{"compound": "CdSc₂In", "space_group": "C2/m, No. 12", "method": "PET-OMat-S (machine-learned potential)", "unit cell volume (Z = 2) [Å³]": 179.4, "volume per atom [Å³]": 22.43}
{"compound": "Y₄InS₃", "space_group": "I4/mmm, No. 139", "method": "r²SCAN+SOC", "unit cell volume [Å³]": 375.5, "number of formula units Z": 2}
{"compound": "TaNbPd", "space_group": "P4/nmm, No. 129", "method": "HSE12", "unit cell volume (Z = 2) [Å³]": 101.0}
{"compound": "CsCuSeO3", "space_group": "P21/m", "method": "DFT (r2SCAN)", "unit cell volume [Å³]": 238.8, "number of atoms in the cell": 12}